Calculated properties

According to r2SCAN+rVV10 with HSE06 band edges, R-3 Mo3Te4(01-12) on F-43m BN(110) (remark: this method failed a lab check: a barrier's change between two metals on one substrate) has a barrier height ΦBn of 3.39 eV and a barrier height ΦBp of 2.40 eV.

According to r2SCAN with HSE06 band edges, the Lu3Si5/Si (001) interface, with C segregation (remark: this method failed its lab check) has a barrier height ΦBn of 0.02 eV and a barrier height ΦBp of 1.10 eV.

At the r2SCAN with HSE06 band edges level, the MgCu2/Si (001) interface (remark: this method failed its lab check) shows a barrier height ΦBn of 0.50 eV and a barrier height ΦBp of 0.62 eV.

According to r2SCAN+rVV10 with HSE06 band edges, the TaN (10-10) [P-6m2]/HoNiSb (100) interface (remark: this method failed a lab check: a barrier's change between two metals on one substrate; 4f levels left out) has a barrier height ΦBn of 0.337 eV and a barrier height ΦBp of 0.0771 eV.

At the r2SCAN with HSE06 band edges level, the NiSi/AlSb (110) interface (remark: this method failed a lab check: a barrier's change between two contacts on one III–V crystal; this method failed a lab check: a barrier's change between two nitrides or other such compounds on Si or Ge) shows a barrier height ΦBn of 0.883 eV and a barrier height ΦBp of 0.688 eV.

At the r2SCAN with hybrid band edges level, amorphous Ti0.7Hf0.3O2 on 4H-SiC (remark: a learned potential made the glass; this method failed a lab check: barrier for electrons) shows a conduction band discontinuity (Ti0.7Hf0.3O2 relative to 4H-SiC) of -0.222 eV.

According to r2SCAN with HSE06 band edges, the YIr2/GaAs (001) interface (remark: this method failed its lab check) has a barrier height ΦBn of 0.39 eV and a barrier height ΦBp of 0.84 eV.

At the r2SCAN with HSE06 band edges level, the ZrSi2/Si (001) interface, with Ir segregation (remark: this method failed its lab check) shows a barrier height ΦBn of 0.30 eV and a barrier height ΦBp of 0.81 eV.

According to r2SCAN+rVV10 with HSE06 band edges, CuPd (110) bonded to tetragonal zirconia-structured HfO2 (001) has a barrier height ΦBn of 2.07 eV.

At the r2SCAN+rVV10 with HSE06 band edges level, Ag (001) bonded to TiO2-ended SrTiO3 (001) shows a barrier height ΦBn of 0.21 eV.

According to r2SCAN+rVV10 with HSE06 band edges, the TaSi2 (0001)/AuI (001) interface (remark: this method failed a lab check: a barrier's change between two metals on one substrate) has a barrier height ΦBn of 1.54 eV and a barrier height ΦBp of 0.564 eV.

According to r2SCAN+rVV10 with HSE06 band edges, the LaPd3 (100)/KBr (100) interface (remark: this method failed a lab check: a barrier's change between two metals on one substrate) has a barrier height ΦBn of 2.01 eV and a barrier height ΦBp of 3.51 eV.

According to r2SCAN+rVV10 with HSE06 band edges, the Pt3Ge (101)/BaGeO3 (001) interface (remark: this method failed a lab check: a barrier's change between two metals on one substrate) has a barrier height ΦBn of 2.00 eV and a barrier height ΦBp of 3.51 eV.

According to r2SCAN with HSE06 band edges, the AgZn/ZnO (0001) interface (remark: this method failed its lab check) has a barrier height ΦBn of -0.14 eV and a barrier height ΦBp of 2.63 eV.

At the r2SCAN with HSE06 band edges level, the NiAs/AlGaAs2 (110) interface (remark: this method failed a lab check: a barrier's change between two contacts on one III–V crystal; this method failed a lab check: a barrier's change between two nitrides or other such compounds on Si or Ge) shows a barrier height ΦBn of 0.788 eV and a barrier height ΦBp of 0.951 eV.

At the r2SCAN+rVV10 with HSE06 band edges level, Fm-3m Au(111) on P-3m1 Ho2O2Se(0001) (remark: this method failed a lab check: a barrier's change between two metals on one substrate; 4f levels left out) shows a barrier height ΦBn of 2.40 eV and a barrier height ΦBp of 0.57 eV.

At the r2SCAN with hybrid band edges level, an a-GaScO3/4H-SiC gate stack (remark: a learned potential made the glass; this method failed a lab check: barrier for electrons) shows a conduction band discontinuity (GaScO3 relative to 4H-SiC) of 0.153 eV.

According to r2SCAN with HSE06 band edges, the TiSi2/InP (110) interface (remark: this method failed a lab check: a barrier's change between two contacts on one III–V crystal; this method failed a lab check: a barrier's change between two nitrides or other such compounds on Si or Ge) has a barrier height ΦBn of 0.225 eV and a barrier height ΦBp of 1.11 eV.

At the r2SCAN+rVV10 with HSE06 band edges level, Au (001) bonded to YF3 (010) shows a barrier height ΦBn of 4.43 eV.

According to r2SCAN+rVV10 with HSE06 band edges, Y (0001) bonded to MgO (001) has a barrier height ΦBn of 2.02 eV.

At the r2SCAN+rVV10 with HSE06 band edges level, the Pd3Sn (111)/Ho2O2Se (0001) interface (remark: this method failed a lab check: a barrier's change between two metals on one substrate; 4f levels left out) shows a barrier height ΦBn of 1.74 eV and a barrier height ΦBp of 1.22 eV.

At the r2SCAN with HSE06 band edges level, the GdSi/Ga2AsSb (001) interface (remark: this method failed a lab check: a barrier's change between two contacts on one III–V crystal; this method failed a lab check: a barrier's change between two nitrides or other such compounds on Si or Ge; 4f levels left out) shows a barrier height ΦBn of 0.06 eV and a barrier height ΦBp of 0.35 eV.

At the r2SCAN+rVV10 with HSE06 band edges level, Fm-3m Pt(100) on Fd-3m La2Sn2O7(100) (remark: this method failed a lab check: a barrier's change between two metals on one substrate) shows a barrier height ΦBn of 3.07 eV and a barrier height ΦBp of 1.37 eV.

At the r2SCAN+rVV10 with HSE06 band edges level, the Pt3Te4 (0001)/InN (10-10) interface (remark: this method failed a lab check: a barrier's change between two metals on one substrate) shows a barrier height ΦBn of -0.65 eV and a barrier height ΦBp of 1.33 eV.